Q: What does r2SCAN+rVV10 shifted to the HSE06 gap give for AgZn2Cl5 (Cmcm)?
A: The na(589 nm) is 1.76, the refractive index n along [010] at λ = 589 nm is 1.81 and the c-axis refractive index at 589 nm is 1.79.

Q: What does r2SCAN shifted to the HSE06 gap give for SrYAgSeS2 (Cmcm)?
A: The na(589 nm) is 2.61, the refractive index n along [010] at λ = 589 nm is 2.56 and the c-axis refractive index at 589 nm is 2.60.